{"formula": "Al4C2SeS", "sg": "I-4", "case": "Sb on Se's site", "xc": "the study of a defect (r²SCAN, along one configuration coordinate)", "full width at half maximum of the defect emission at 300 K [eV]": 0.33, "Huang–Rhys parameter S of the defect center": 4.7}
{"formula": "C1 Cr6 N3", "sg": "P1", "xc": "DFT (r2SCAN)", "formation energy from the elements [eV per atom]": -0.35}
{"formula": "hexagonal WN(0001) deposited on monoclinic Lu2WO6(001)", "xc": "r²SCAN+rVV10", "remark": "this method failed a lab check: work of separation", "work per unit area to separate the interface into two free surfaces [J m-2]": 3.18}
{"formula": "Mg3 O8 Sn2 Zn1", "sg": "R-3m", "xc": "rigid-ion Morse (force field)", "lowest ω_opt(Γ) (< 0 if imaginary) [cm^-1]": 137.4}
{"formula": "cubic RbBr(100) deposited on tetragonal CaMoO4(001)", "xc": "r²SCAN+rVV10", "work per unit area to separate the interface into two free surfaces [J m-2]": 0.26, "minimum distance across the interface d_min [Å]": 2.87, "interface dipole potential [eV]": -0.97}
{"formula": "Cr1 Hf4", "sg": "I4/m", "xc": "DFT-PBEsol", "lowest ω_opt(Γ) (< 0 if imaginary) [cm^-1]": 37.35}
{"formula": "Ba1 Br3 Na1", "sg": "Pnma", "case": "(100) surface plane", "xc": "DFT (r2SCAN)", "surface energy γ [J m-2]": 0.23}
{"formula": "4H-SiC(0001) with a HfGe2 overlayer", "xc": "DFT (r2SCAN)", "interfacial energy per unit area (γ_int) [J m-2]": 1.56}
{"formula": "C23H13NO2", "sg": "P2_1/m", "xc": "r²SCAN+rVV10", "conduction-band effective mass [m_0]": 10.00}
{"formula": "palmierite-type Sr3V2O8(0001) deposited on TiSi2-type RuAl2(001)", "xc": "r²SCAN+rVV10", "work per unit area to separate the interface into two free surfaces [J m-2]": 0.70, "minimum distance across the interface d_min [Å]": 1.89, "interface dipole potential [eV]": -3.69}
{"formula": "Fe1 Ge1 Mn2", "sg": "F-43m", "xc": "DFT (r2SCAN)", "free-carrier plasma frequency [eV]": 2.48, "Fermi velocity vF (rms) [×10⁵ m/s]": 2.26, "ρ·λ [×10⁻¹⁶ Ω m²]": 19.8}
{"formula": "Zr2PdPtCu2Al2", "sg": "P-4m2", "xc": "DFT (r2SCAN)", "mean Bader basin volume V_Bader of Zr [Å3]": 13.1, "mean Bader basin volume V_Bader of Pd [Å3]": 22.8, "mean Bader basin volume V_Bader of Pt [Å3]": 26.4, "mean Bader basin volume V_Bader of Cu [Å3]": 15.8, "mean Bader basin volume V_Bader of Al [Å3]": 10.0}
{"formula": "Al1 Cl1 H4 Na2 O4", "sg": "P4/nmm", "case": "electron transport", "xc": "r²SCAN with spin–orbit coupling", "(PF/τ)_max (300 K) [×10¹⁰ W/(m K² s)]": 2.8, "(PF/τ)_max (600 K) [×10¹⁰ W/(m K² s)]": 7.9, "(PF/τ)_max (900 K) [×10¹⁰ W/(m K² s)]": 14}
{"formula": "Hf5 Ru6 Sn1", "sg": "Immm", "xc": "DFT (r2SCAN)", "free-carrier plasma frequency [eV]": 1.30, "Fermi velocity vF (rms) [×10⁵ m/s]": 3.85, "ρ·λ [×10⁻¹⁶ Ω m²]": 120, "lowest Drude plasma frequency [eV]": 1.01, "largest intraband plasma frequency [eV]": 1.47, "ρλ along the most favorable axis [×10⁻¹⁶ Ω m²]": 99.4}
{"formula": "CuInGe2P4", "sg": "I-4", "xc": "r²SCAN+rVV10", "formation energy from the elements [eV per atom]": -0.19}
{"formula": "As3 P1 Sn2 Zn2", "sg": "C2", "case": "(30-1) surface plane", "xc": "r²SCAN+rVV10", "surface energy γ [J m-2]": 0.87}
{"formula": "CuAu-type copper indium sulfide", "case": "zinc substituting for indium, 1 in 8", "xc": "hybrid DFT (HSE06)", "remark": "doubtful: it includes the strain energy of another functional's geometry", "substitutional energy [eV]": 0.58}
{"formula": "A-lanthanum oxide", "case": "interstitial oxygen next to silicon substituting for lanthanum", "xc": "DFT (r2SCAN)", "remark": "the host may rearrange around Si_La–O_i(-3)", "Eb for (Si_La–O_i)^{3-} from Si_La^{-} + O_i^{2-} (energy cost of separating the pair) [eV]": 0.39}
{"formula": "PbTe", "sg": "Pm-3m", "xc": "r²SCAN+rVV10", "calculated energy band gap [eV]": 0.00, "measured": "PbTe (Fm-3m): band gap 0.32 eV (direct)"}
{"formula": "Cs2NaCoF6", "sg": "C2/m", "xc": "r²SCAN+U", "elastic constant C44 [GPa]": 10.4, "elastic constant C55 [GPa]": 19.1, "elastic constant C66 [GPa]": 15.0, "elastic constant C15 [GPa]": 2.6, "elastic constant C25 [GPa]": -2.6, "elastic constant C35 [GPa]": 0.1}
{"formula": "As12 Fe4 Sc1", "sg": "Im-3", "xc": "DFT (r2SCAN)", "Bader partial charge averaged over Sc sites [e]": 1.64, "Bader partial charge averaged over Fe sites [e]": 0.26, "Bader partial charge averaged over As sites [e]": -0.22}
{"formula": "2H-tungsten ditelluride", "xc": "HSE06, on the structure from r²SCAN+D4", "high-frequency dielectric constant (HSE06)": 13.62}
{"formula": "Ba2PtAu", "sg": "Fm-3m", "xc": "DFT (r2SCAN)", "density of states at the Fermi level [per eV per atom]": 0.47}
{"formula": "Ho2 O4 Se1 Si1", "sg": "Pbcm", "xc": "DFT (r2SCAN)", "remark": "4f levels left out", "energy above the hull (EAH) [meV per atom]": 0.0, "theoretical density [g/cm3]": 7.54, "measured": "Ho2 O4 Se1 Si1 (phase not stated): density 7.399 g/cm³ (X-ray density)"}
{"formula": "Mo1 Ta4", "sg": "R-3m", "case": "+2.25% uniaxial strain along [11-20]", "xc": "HISS", "calculated energy band gap [eV]": 0.00}
{"formula": "O6 Sr1 W2", "sg": "C2/m", "case": "(001) surface plane, half a layer of Sr termination above 3 O, from the bulk band edges", "xc": "r²SCAN+U", "VBM depth below vacuum [eV]": 2.94}
{"formula": "Fe1 Ga5 U1", "sg": "P4/mmm", "xc": "DFT (r2SCAN)", "rigidity modulus [GPa]": 65.4, "tensile modulus [GPa]": 159, "transverse contraction ratio": 0.22, "theoretical density [g/cm3]": 8.65, "bulk modulus −V(∂P/∂V) [GPa]": 93.9, "AU": 0.09}
{"formula": "CaInP", "sg": "P3m1", "xc": "DFT-PBEsol", "lowest ω_opt(Γ) (< 0 if imaginary) [cm^-1]": 135.3, "directionally averaged lattice thermal conductivity κL at 300 K [W m⁻¹ K⁻¹]": 4.780, "κL (⊥ c, 300 K) [W m⁻¹ K⁻¹]": 4.995, "c-axis κ_lat at 300 K [W m⁻¹ K⁻¹]": 4.351, "Tr(κL)/3 at 300 K with zero isotopic mass variance [W m⁻¹ K⁻¹]": 4.809}
{"formula": "C38H34N6", "sg": "P-1", "xc": "r²SCAN+rVV10", "energy separation ΔE to the next valence band [eV]": 0.22}
{"formula": "Pd6 Sc1 Tl1", "sg": "P4/mmm", "xc": "DFT (r2SCAN)", "Tl 6p electron count per atom (filled states)": 1.9, "centroid of the occupied Tl 6p PDOS (EF = 0) [eV]": -3.56}
{"formula": "Hg2 S1 Se1", "sg": "I-42d", "xc": "DFT (r2SCAN)", "cell volume per atom [Å³/atom]": 27.8}
{"formula": "Y4Ag4TeSe7", "sg": "P3m1", "xc": "DFT-PBEsol", "formation energy from the elements [eV per atom]": -1.16}